Simulation summary

HISS+SOC predicts that a (0 1 0)-oriented surface of monoclinic La₂Fe₂Al₂C in C2/m, #12 (film thickness 4.2 Å) (remark: doubtful: it includes the strain energy of another functional's geometry) has a surface energy of 1.5 J/m2.